Q: What does SCAN+rVV10 give for Cd3AgLa2 [P-6m2, no. 187]?
A: The volume of the unit cell is 153.0 Å³ and the number of atoms in the cell is 6.

Task: estimate the HSE06+D3 result for Al5ScMg2Te5S6 [R-3m, no. 166].
Answer: volume of the unit cell (hexagonal axes) 2792 Å³, number of formula units Z 6 and volume per atom 24.49 Å³

Q: What does r²SCAN give for Ba4Sn4O11 [Amm2]?
A: The volume of the unit cell (Z = 2) is 579.5 Å³ and the volume per atom is 15.25 Å³.

Q: What does PET-OMat-S (machine-learned potential) give for HfSnO4 [Cmmm, no. 65]?
A: The volume of the unit cell is 152.2 Å³ and the number of atoms in the cell is 12.

Q: What does r²SCAN give for AuLuGe [P63mc, no. 186]?
A: The volume of the unit cell is 119.6 Å³, the number of formula units Z is 2 and the volume per atom is 19.93 Å³.

Q: What does r2SCAN+SOC give for Ga2RbCsS4 [C2, no. 5]?
A: The volume of the unit cell is 485.8 Å³ and the number of formula units Z is 2.

Q: What does PBEsol give for Sc3ZrN4 [Pm-3m, no. 221]?
A: The volume of the unit cell (Z = 1) is 90.17 Å³.

Task: estimate the PBE result for MoTi3C4 [Pmmm, no. 47].
Answer: volume of the unit cell (8 atoms) 81.36 Å³

Q: What does PBE give for Al2ScYO6 [P-3m1, no. 164]?
A: The volume of the unit cell (10 atoms) is 113.0 Å³.

Task: estimate the PET-OMat-S (machine-learned potential) result for β-sodium azide.
Answer: volume of the unit cell (hexagonal axes, 12 atoms) 182.5 Å³ and volume per atom 15.21 Å³

Q: What does SevenNet-0+D3(BJ) (machine-learned potential) give for BSbO4 [I-4]?
A: The volume of the unit cell is 160.5 Å³ and the number of formula units Z is 2.

Q: What does PBEsol+D3 give for Ga2NP [Cm, no. 8]?
A: The volume of the unit cell (Z = 4) is 246.8 Å³.

Q: What does PET-OMat-S (machine-learned potential) give for Ti2V2Si3Pd [Pmmm, no. 47]?
A: The volume of the unit cell is 111.2 Å³ and the number of formula units Z is 1.

Task: estimate the r²SCAN result for Mn5Co4Ru [P4/mmm].
Answer: volume of the unit cell 119.0 Å³ and number of atoms in the cell 10

Task: estimate the PBE+D3(BJ) result for ordered Cd0.5Hg0.5Se [R3m, no. 160].
Answer: volume of the unit cell (hexagonal axes) 347.9 Å³, number of atoms in the cell 12 and volume per atom 28.99 Å³

Q: What does r²SCAN give for Pd6Mn5Ge [C2/m, no. 12]?
A: The volume of the unit cell is 354.7 Å³ and the number of atoms in the cell is 24.

Task: estimate the PBEsol result for Zr4GaN3 [P63/mmc, no. 194].
Answer: volume of the unit cell 220.2 Å³ and number of formula units Z 2

Q: What does r²SCAN give for NbScSr2O6 [P4/mcc, no. 124]?
A: The volume of the unit cell (Z = 2) is 263.9 Å³.

Task: estimate the r2SCAN+rVV10+SOC result for InGa2Te2Se [Cm].
Answer: volume of the unit cell 734.3 Å³ and number of formula units Z 4

Task: estimate the SCAN+rVV10 result for Cd2MgSTe2 [Cm, no. 8].
Answer: volume of the unit cell 364.9 Å³ and number of atoms in the cell 12

Task: estimate the r²SCAN result for Na2C3O7 [C2, no. 5].
Answer: volume of the unit cell (Z = 2) 284.2 Å³

Task: estimate the r²SCAN result for U3ZrN4S2 [P-3m1].
Answer: volume of the unit cell 329.6 Å³, number of formula units Z 2 and volume per atom 16.48 Å³

Task: estimate the r²SCAN result for Pd2Si (palladium silicide) [R-3m, no. 166].
Answer: volume of the unit cell (hexagonal axes) 266.7 Å³ and number of atoms in the cell 18

Q: What does r²SCAN give for Ir6CoTi [P4/mmm, no. 123]?
A: The volume of the unit cell is 111.6 Å³, the number of atoms in the cell is 8 and the volume per atom is 13.95 Å³.

Q: What does r²SCAN give for SnCd2S2Se [I4mm]?
A: The volume of the unit cell is 271.5 Å³ and the number of formula units Z is 2.

Task: estimate the AM05 result for SrGeO3 [Pm-3m].
Answer: volume of the unit cell (Z = 1) 55.10 Å³

Q: What does revPBE give for alpha-manganese molybdate?
A: The volume of the unit cell is 722.4 Å³ and the number of formula units Z is 8.

Q: What does PBE give for Al9ZnMnV [P-6m2, no. 187]?
A: The volume of the unit cell is 189.9 Å³ and the number of atoms in the cell is 12.

Q: What does SCAN+rVV10 give for ZnIrBa2O6 [Fm-3m, no. 225]?
A: The volume of the unit cell (40 atoms) is 525.0 Å³.

Task: estimate the RPBE result for Pt3Ta [P21/m, no. 11].
Answer: volume of the unit cell 258.7 Å³, number of formula units Z 4 and volume per atom 16.17 Å³

Q: What does PET-OMAD-S (machine-learned potential) give for AlTa [P63/mmc, no. 194]?
A: The volume of the unit cell (4 atoms) is 66.89 Å³ and the volume per atom is 16.72 Å³.

Q: What does r²SCAN give for ZnGeF4 [Cc, no. 9]?
A: The volume of the unit cell (24 atoms) is 308.9 Å³ and the volume per atom is 12.87 Å³.